Computed values

We ran r²SCAN on MoWO6 (Pc) (spin polarization neglected) and found that its calculated density is 5.80 g/cm3 and its E_coh per atom is 6.01 eV atom⁻¹. When Zr3Sc2O9 (P-1) is calculated with r²SCAN, the calculated density is 5.20 g/cm3, the energy relative to competing phases is 56 meV per atom and the E_coh per atom is 7.35 eV atom⁻¹. We ran r2SCAN+rVV10 on WBS (P-3m1) and found that its calculated density is 9.41 g/cm3, its E_coh per atom is 6.38 eV atom⁻¹ and its total density of states (TDOS) at EF is 0.202 per eV per atom. When Ba9Dy4Ga2O18 (P-3) is calculated with HSE, the calculated density is 7.01 g/cm3 and the energy relative to competing phases is 38 meV per atom.